Calculated properties

r²SCAN+rVV10 with HSE06 band edges gives Fm-3m Au(110) on R-3m BaSiF6(11-20) (remark: this method failed a lab check: a barrier's change between two metals on one substrate) an electron barrier of 4.66 eV and a hole barrier of 5.66 eV.

r²SCAN gives HfMnNiAl$_5$ (I4mm) a states at the Fermi level per eV per atom of its element (Hf 5d) of 0.67, a states at the Fermi level per eV per atom of its element (Mn 3d) of 1.62, a states at the Fermi level per eV per atom of its element (Ni 3d) of 0.73 and a states at the Fermi level per eV per atom of its element (Al 3p) of 0.21.

r²SCAN+rVV10 predicts that Y$_6$NiTe$_5$ (C2/m) has a mean Bader charge (Y) of 1.65 e, a mean Bader charge (Ni) of -2.75 e and a mean Bader charge (Te) of -1.43 e.

HSE06 gives ZnMnSn (P4/nmm) (remark: not the ground state) a volume of 19.6 Å³ per atom.